compound; symmetry; case; theory; result
lithium cyanamide; I4/mmm; +1% [001] uniaxial strain; PET-OMAD-S (machine-learned potential); "strain energy per atom 0.352 meV atom⁻¹; uniaxial stress σ (positive in tension) 0.989 GPa"
zinc-blende aluminum arsenide; F-43m; biaxial ε_∥ = -0.75%, (001) plane; PBE+D3(BJ); "strain energy per atom 0.899 meV atom⁻¹; mean in-plane stress (negative in compression) -0.835 GPa"
zinc-blende cadmium selenide; F-43m; biaxial ε_∥ = -0.8%, (001) plane; MACE-MPA-0 (machine-learned potential); "strain energy per atom 0.401 meV atom⁻¹; mean in-plane stress (negative in compression) -0.265 GPa"
fluorite CdF2; Fm-3m; +1.6% biaxial strain in the (001) plane; DFT-r2SCAN; "strain energy per atom 3.672 meV atom⁻¹; mean in-plane stress (negative in compression) 3.185 GPa"
zincite (zinc oxide); -; +1% [0001] uniaxial strain; PET-OMAD-S+D3(BJ) (machine-learned potential); "strain energy per atom 0.488 meV atom⁻¹; uniaxial stress σ (positive in tension) 1.370 GPa"
Li2HOI; Pnma; [100]–[010] shear strain: +1.8%; DFT-PBE; "strain energy per atom 0.122 meV atom⁻¹; shear component of the stress tensor 0.102 GPa"
zinc-blende BeSe; F-43m; +0.75% uniaxial strain along [111]; DFT-r2SCAN; "strain energy per atom 0.458 meV atom⁻¹; uniaxial stress σ (positive in tension) 1.201 GPa"
fcc gold; -; biaxial ε_∥ = -1.5%, (110) plane; EAM (force field); "strain energy per atom 4.028 meV atom⁻¹; mean in-plane stress (negative in compression) -2.506 GPa"
zinc-blende CdTe; F-43m; +3.6% biaxial strain in the (001) plane, other dimensions held; MACE-MPA-0 (machine-learned potential); "strain energy per atom 20.20 meV atom⁻¹; mean in-plane stress (negative in compression) 2.325 GPa"
YGaN2; P-4m2; +0.75% biaxial strain in the (110) plane; PET-MAD-S 1.6 (machine-learned potential); "strain energy per atom 0.751 meV atom⁻¹; mean in-plane stress (negative in compression) 1.045 GPa"
c-boron nitride; -; +2.4% strain along [110], no Poisson relaxation; PET-OMat-S (machine-learned potential); "strain energy per atom 8.504 meV atom⁻¹; uniaxial stress σ (positive in tension) 19.23 GPa"
3C-gallium phosphide; -; biaxial ε_∥ = -0.8%, (001) plane; GFN1-xTB (tight binding); "strain energy per atom 0.966 meV atom⁻¹; mean in-plane stress (negative in compression) -0.873 GPa"
cadmium mercury sulfide (CdHgS2); P3m1; biaxial ε_∥ = -3.6%, (10-10) plane; DFT-PBE; "strain energy per atom 15.96 meV atom⁻¹; mean in-plane stress (negative in compression) -2.615 GPa"
tetragonal germanium dioxide; -; (001) biaxial strain, ε_∥ = -3.6%, ε_⊥ = 0; CHGNet 0.3.0 (machine-learned potential); "strain energy per atom 36.33 meV atom⁻¹; mean in-plane stress (negative in compression) -17.87 GPa"
quartz (silica); P3121; biaxial ε_∥ = -1.2%, (0001) plane; DFT-PBE; "strain energy per atom 1.040 meV atom⁻¹; mean in-plane stress (negative in compression) -1.087 GPa"
zinc-blende gallium arsenide; -; biaxial ε_∥ = -2%, (001) plane; PET-MAD-S 1.6 (machine-learned potential); "strain energy per atom 6.386 meV atom⁻¹; mean in-plane stress (negative in compression) -2.254 GPa"